Bi2SeSI2 (space group Pm) by r2SCAN shifted to the HSE06 gap + SOC -> refractive index n (λ → ∞) 3.12, electronic contribution to the dielectric constant 9.74, refractive index at 589 nm 3.53, Δn(λ → ∞) 0.379, optical birefringence at 589 nm 0.333, photon energy hν at the 1 per micron onset of direct absorption 1.40 eV
Zn5AgSr2 (space group Cmcm) by DFT (r2SCAN) -> imaginary dielectric function ε_2 (interband only) at 0.5 eV 101, imaginary dielectric function ε_2 (interband only) at 0.75 eV 74, imaginary dielectric function ε_2 (interband only) at 1 eV 51, imaginary dielectric function ε_2 (interband only) at 1.25 eV 35, imaginary dielectric function ε_2 (interband only) at 1.5 eV 24, imaginary dielectric function ε_2 (interband only) at 2 eV 14
Al0.75Ga0.25N (space group P6_3mc), substitutionally disordered alloy by DFT (r2SCAN) -> mixing energy per atom (ΔE_mix) 3.3 meV atom⁻¹, interaction parameter Ω 0.035 eV per shared site, density 4.03 g cm⁻³, volume expansion relative to Vegard's rule 0.1 %
Pr4Na5Ge4O16F (space group I-4) by DFT (r2SCAN) -> wavenumber of the most intense Raman band 796 cm⁻¹, area percentage of the strongest Raman peak 17, scattering efficiency of the strongest Raman line 48 ×10⁻⁹ per cm per sr, summed Raman efficiency ΣS_i (all peaks) 290 ×10⁻⁹ per cm per sr, isotropic average of the electronic dielectric tensor 3.19
CdSe (110) (F-43m) on top of TiS3 (001) (P2_1/m) by r2SCAN+rVV10 -> work per unit area to separate the interface into two free surfaces 0.24 J/m2, minimum interfacial distance 3.50 Å, interface dipole barrier 0.07 eV
Al3Co2Ti (space group P4/mmm), (1 1 0) surface plane, 6.0 Å slab by DFT (PBEsol) -> average DOS within approximately ±0.2 eV of the Fermi level 0.930 states/eV per atom
Ga2Al2PBi3 (space group R3m) by HSE12s -> calculated electronic band gap 0.00 eV
amorphous Se93Sn7 by r2SCAN+rVV10 (remark: a learned potential made the glass) -> harmonic c_V at 500 K 0.300 kJ/(kg K), harmonic c_V at 600 K 0.302 kJ/(kg K)
Ga3Ca4Ge (space group Pmm2) by DFT (r2SCAN) (remark: metallic, and in good metals electrons carry most of the heat) -> K/μ 1.46, longitudinal sound velocity 4.83 km s⁻¹, shear wave velocity 2.89 km s⁻¹, average acoustic velocity 3.20 km s⁻¹, Debye temperature (Θ_D) 322 K, minimal lattice thermal conductivity (k_min) 0.67 W/mK
Mo5As4 (space group I4/m) by DFT (r2SCAN) -> Eliashberg coupling constant λ 0.43, percentage of the electron-phonon coupling constant λ from the three lowest branches 24 %, superconducting transition temperature 0.59 K, superconducting critical temperature T_c (anisotropic calculation) 0.99 K, McMillan superconducting critical temperature 0.67 K, superconducting transition temperature from the Allen–Dynes formula 0.68 K
FeHgO3 (space group P2_1/m) by r2SCAN+U+rVV10 -> calculated E_g^dir 0.12 eV, calculated band gap in the presence of spin-orbit coupling 0.00 eV
Co3Au4 (space group I4/mmm) by SevenNet-l3i5 (machine-learned potential) -> Voigt–Reuss–Hill shear modulus 27.01 GPa, isotropic Young's modulus in the Voigt–Reuss–Hill (VRH) scheme 77.16 GPa, stiffness matrix element C11 243.9 GPa, stiffness matrix element C12 122.5 GPa, stiffness matrix element C13 163.4 GPa, stiffness matrix element C33 235.0 GPa
OsNbSb (space group F-43m), Os_{i}⁰ defect, 24-atom simulation cell by PBE0-1/3 (remark: doubtful: the moment doesn't fit the electron count, so bands are partly filled on this k-mesh) -> calculated largest eigenvalue gap in the neighborhood of the Fermi level 1.173 eV, calculated HOMO-LUMO gap 0.000 eV, total spin moment m_s of the cell 1.25 μB, maximum local spin moment 0.161 μB
Al2ZnTeSe3 (space group P1) by r2SCAN+rVV10 and r2SCAN -> peak electromechanical coupling k² of the shear thickness mode 0.5 %, maximum effective transverse piezoelectric coefficient e_31,f 0.11 C/m2, maximum piezoelectric energy-harvesting figure of merit (FOM) 0.16 GPa
HfTi2 (space group P-62m), on the lattice of HfZr2 by DFT (r2SCAN) -> average DOS within approximately ±0.2 eV of the Fermi level 1.107 states/eV per atom
Mo4ThRb4O16 (space group C2/c), H_{i} defect by r2SCAN with HSE06 band edges -> ZPL position for hole capture by a center of charge 0 3.33 eV, Franck–Condon shift for hole capture at charge 0 1.20 eV, mean phonon energy E_ph for capture of a hole by the 0 charge state 90 meV, classical barrier ΔE_b for non-radiative hole capture in the 0 charge state 0.94 eV, PL peak position for radiative hole capture by the 0 charge state 2.13 eV, photoluminescence linewidth at 300 K for recombination of a valence-band hole with the defect in charge state 0 0.80 eV
Mo3V4Nb2 (space group C2/m) by DFT (r2SCAN) -> occupation n_4d per Nb atom 4.3, occupied Nb 4d band centre relative to E_F -2.09 eV, occupation n_3d per V atom 3.9, occupied V 3d band centre relative to E_F -1.43 eV, occupation n_4d per Mo atom 5.3, occupied Mo 4d band centre relative to E_F -2.19 eV
Ni2Ge (space group Pnma), (101) surface, no spin by DFT (r2SCAN) -> γ_surf 1.54 J/m2
Ba7SiO13B3Br (space group P6_3mc) by DFT (r2SCAN) -> bulk modulus B_0 71 GPa
Ba2MgPd4Sn3 (space group P-4m2) by DFT (r2SCAN) -> electronic density of states at the Fermi level N(E_F) 0.60 per eV per atom
CuSr2F8 (space group P-1) by r2SCAN shifted to the HSE06 gap -> refractive index (589 nm, 34° from c) 1.58, index of refraction at 32° to the b-axis for a wavelength of 589 nm 1.69, 589 nm refractive index along an indicatrix axis inclined at 29° to a 1.89
Pa2ThTe2 (space group I4/mmm) by r2SCAN+rVV10 -> density 11.93 g cm⁻³, energy relative to competing phases 280 meV atom⁻¹, crystal binding energy relative to isolated atoms 5.64 eV/atom, DOS(E_F) 1.47 per eV per atom
K2Ge3Br8 (space group C2/m) by r2SCAN+rVV10 -> formation enthalpy -0.98 eV/atom
ordered Ba0.5Sr0.5HF3 (space group C2/c) by DFT (r2SCAN) -> principal component of the electric field gradient at the barium site -6.08 ×10²¹ V/m², electric field gradient asymmetry η at the barium nucleus 0.61, magnitude of e²qQ/h at the Ba site 34.7 MHz, highest zero-field quadrupole resonance frequency of the Ba nuclei 18.4 MHz, principal component of the electric field gradient at the strontium site -4.05 ×10²¹ V/m², electric field gradient asymmetry η at the strontium nucleus 0.46
VCuAg2Te4 (space group P-42m) by r2SCAN+rVV10 and r2SCAN -> α_h 0.288, hole polaron binding energy 3.5 meV, m* (hole polaron) 0.57 m_e, average LO phonon energy 12 meV
PbN3Br (space group Pnma), O substituting for N (site 3 of 3), 1 in 24 by DFT (r2SCAN) -> energy of substitution 0.50 eV
BeFeY (space group Pnma), non-spin-polarized by DFT (r2SCAN) -> density 5.49 g cm⁻³, crystal binding energy relative to isolated atoms 3.89 eV/atom, DOS(E_F) 1.15 per eV per atom
AlGa2Rh5 (space group Pbam) by DFT (r2SCAN) -> R at λ = 450 nm 60 %, R at λ = 550 nm 63 %, R at λ = 633 nm 62 %, R at λ = 650 nm 62 %
NSe2O (space group P-1) by rVV10 -> bulk modulus B_0 17 GPa
SnYLa (space group I4/mmm) by DFT (r2SCAN) -> spectral width of the indefinite-permittivity range 0.00 eV, mean interband ε″ (800–2500 nm) 19
Y4PtIn3 (space group P4/mmm) by DFT (r2SCAN) -> net magnetic moment μ 0.00 μB/atom
CuNi2(PO4)2 (space group P21/c), (10-2) surface by r2SCAN+U+rVV10 -> γ_surf 1.21 J/m2